First-principles data

We ran DD-RSH-CAM with spin-orbit coupling on monoclinic PbTi2O6 (C2/m, No. 12) and found that its calculated DD-RSH-CAM minimum direct gap minus fundamental gap is 0.38 eV.

When triclinic Rb2MgZn2Si2H10 (P-1, No. 2) is calculated with DD-RSH-CAM with spin-orbit coupling, the calculated DD-RSH-CAM minimum direct gap minus fundamental gap is 0.21 eV.